Within r2SCAN+rVV10, MgHfNi2Bi2 (P-4m2) is found to have a density of 10.39 g/cm³, an energy above competing phases of -7 meV/atom, a cohesive energy of 4.26 eV/atom and a states at Fermi level of 0.02 per eV per atom. Within r2SCAN, Cs2K2Au2O (I4/mmm) is found to have a density of 5.00 g/cm³, an energy above competing phases of 0 meV/atom and a cohesive energy of 2.53 eV/atom. Li2CuMnBr6 (P1) was studied in r2SCAN+U, where its density equals 4.24 g/cm³. Within r2SCAN, RaFe4S7 (P1) is found to have a density of 4.12 g/cm³ and a cohesive energy of 4.26 eV/atom. TaNb (P4/mmm) was studied in PBE, where its density equals 12.26 g/cm³, its energy above competing phases equals 159 meV/atom, its cohesive energy equals 7.40 eV/atom and its states at Fermi level equals 1.23 per eV per atom. Within optB86b-vdW, ordered Sn0.5Ge0.5F2 (C2) is found to have a density of 4.46 g/cm³ and an energy above competing phases of 13 meV/atom. Within r2SCAN, Na3Ca3AlP4 (P63mc) is found to have a density of 2.21 g/cm³, an energy above competing phases of -36 meV/atom and a cohesive energy of 3.45 eV/atom. Experimentally, Na3Ca3AlP4 (phase not stated) has a density of 2.21 g/cm³ (200 K, hexagonal, X-ray density). Ba2CaBr6 (I4/m) was studied in r2SCAN+rVV10, where its density equals 4.45 g/cm³, its energy above competing phases equals 103 meV/atom and its cohesive energy equals 4.09 eV/atom. KAlH4P4O14 (P-1) was studied in r2SCAN+rVV10, where its density equals 2.66 g/cm³, its energy above competing phases equals -14 meV/atom and its cohesive energy equals 5.07 eV/atom. Zr2ReTc3 (P6_3/mmc) was studied in r2SCAN, where its density equals 10.72 g/cm³, its energy above competing phases equals 7 meV/atom, its cohesive energy equals 6.65 eV/atom and its states at Fermi level equals 0.88 per eV per atom. LiReO2F4 (P-42_1m) was studied in r2SCAN+rVV10, where its density equals 5.29 g/cm³, its energy above competing phases equals -31 meV/atom and its cohesive energy equals 4.81 eV/atom. K2V4O11 (C2/m) (spin-restricted) was studied in r2SCAN+U, where its density equals 1.94 g/cm³.